Computed values

According to PBEsol, BaNi2V2O8 [R-3] has a formation energy per atom of -2.1 eV/atom.

At the r2SCAN+U level, SrNiSi2O6 [C2/c] shows a formation energy per atom of -2.9 eV/atom.